[r²SCAN] Si2 Y3 (Immm): bare intraband plasma frequency ħω_p = 2.51 eV, minimum unscreened plasma energy over polarizations = 1.88 eV, energy of the lowest plasmon mode = 14.21 eV, fraction of incident sunlight absorbed by an opaque specimen = 50 %, fraction of daylight transmitted by a 10-nm-thick film = 30 %, hyperbolic bandwidth = 0.00 eV